Task: estimate the r²SCAN result for BaCuZn3 (Cmcm, #63).
Answer: cell volume V (Z = 4) 394.8 Å³ and volume per atom 19.74 Å³

Task: estimate the GGA-PBEsol result for Mg2TiGeO6 (R3, #146).
Answer: cell volume V (hexagonal axes, 30 atoms) 300.0 Å³

Q: What does PET-OMat-S (machine-learned potential) give for Ta5V (P2/m, #10)?
A: The cell volume V (6 atoms) is 105.3 Å³ and the volume per atom is 17.55 Å³.

Q: What does r²SCAN give for Li2MnScCrO5 (Cc, #9)?
A: The cell volume V is 799.2 Å³, the number of formula units Z is 8 and the volume per atom is 9.990 Å³.

Q: What does r²SCAN give for TiMoNiGa5 (Pmm2, #25)?
A: The cell volume V (Z = 1) is 116.5 Å³.

Task: estimate the r²SCAN+rVV10 result for KBeSnCl5 (C2/c, #15).
Answer: cell volume V (32 atoms) 882.2 Å³

Q: What does r²SCAN give for KTbS2 (R-3m)?
A: The cell volume V (hexagonal axes) is 313.4 Å³ and the number of formula units Z is 3.

Task: estimate the HSE result for MgZn4O5 (Pna2_1, #33).
Answer: cell volume V (40 atoms) 476.4 Å³

Q: What does r²SCAN give for Ta4FeGa (P4/mcc, #124)?
A: The cell volume V is 196.6 Å³ and the number of atoms in the cell is 12.

Task: estimate the PET-OMAD-S (machine-learned potential) result for Ag2Au (Cmcm, #63).
Answer: cell volume V (Z = 4) 200.9 Å³ and volume per atom 16.74 Å³

Task: estimate the r²SCAN result for Fe3Co7 (P4/mmm, #123).
Answer: cell volume V (10 atoms) 112.2 Å³

Task: estimate the r²SCAN result for MgIn2S2Te2 (C2, #5).
Answer: cell volume V (Z = 2) 432.7 Å³ and volume per atom 30.91 Å³

Task: estimate the r²SCAN+U result for Mg3V4(PO4)6 (P-1, #2).
Answer: cell volume V 407.0 Å³, number of formula units Z 1 and volume per atom 11.00 Å³

Q: What does GGA-PBE give for monoclinic HfO2 (P2_1/c, #14)?
A: The cell volume V (Z = 4) is 138.7 Å³.

Q: What does HISS give for ScCo3B (Pm-3m) (remark: doubtful)?
A: The cell volume V is 63.12 Å³ and the number of atoms in the cell is 5.

Task: estimate the r²SCAN+rVV10 result for In3Se4 (R-3m, #166).
Answer: cell volume V (hexagonal axes, 21 atoms) 529.0 Å³ and volume per atom 25.19 Å³

Task: estimate the SevenNet-0 (machine-learned potential) result for BiGaO3 (Pnma, #62).
Answer: cell volume V (20 atoms) 241.5 Å³ and volume per atom 12.07 Å³

Task: estimate the GGA-PBEsol result for Ca2ZrTiO6 (P4mm).
Answer: cell volume V 130.3 Å³ and number of formula units Z 1

Task: estimate the vdW-DF3-opt2 result for Bi2Te2S (C2/m, #12).
Answer: cell volume V (10 atoms) 314.4 Å³

Q: What does r²SCAN give for ZrRuRhGa (F-43m, #216)?
A: The cell volume V is 245.8 Å³, the number of formula units Z is 4 and the volume per atom is 15.37 Å³.

Task: estimate the HSE06+D3 result for ScSbS3 (P21/m).
Answer: cell volume V 220.4 Å³ and number of formula units Z 2

Task: estimate the r²SCAN+rVV10 result for BaRuVF9 (R3m, #160).
Answer: cell volume V (hexagonal axes, Z = 3) 588.6 Å³

Q: What does OFR2 give for CoPd2PtSe6 (R-3, #148)?
A: The cell volume V (hexagonal axes, 30 atoms) is 568.6 Å³.

Q: What does r²SCAN give for Bi3Sb2Te2 (C2/m, #12)?
A: The cell volume V (Z = 2) is 499.4 Å³.

Q: What does GGA-PBEsol give for Li4Ag8Zn3Ga (Pm-3m)?
A: The cell volume V is 240.4 Å³ and the number of formula units Z is 1.

Task: estimate the WC result for Ba2FeH6 (Fm-3m).
Answer: cell volume V (36 atoms) 471.4 Å³ and volume per atom 13.09 Å³

Task: estimate the SG4 result for Pb2Ta2O7 (C2/m, #12).
Answer: cell volume V (Z = 2) 398.0 Å³ and volume per atom 18.09 Å³

Task: estimate the GGA-PBEsol result for Fe3CoPtNi (P4mm, #99).
Answer: cell volume V (Z = 1) 70.66 Å³

Task: estimate the r²SCAN result for TiNb3S6 (P6322).
Answer: cell volume V (Z = 2) 364.4 Å³

Task: estimate the r²SCAN result for NaB3Se5 (Pna2_1, #33).
Answer: cell volume V 819.4 Å³ and number of atoms in the cell 36

Task: estimate the r²SCAN+rVV10 result for Sn5S7 (P-3m1, #164).
Answer: cell volume V (12 atoms) 278.6 Å³

Q: What does GGA-PBE give for Cs3LiPb4 (R3m)?
A: The cell volume V (hexagonal axes) is 1274 Å³ and the number of formula units Z is 3.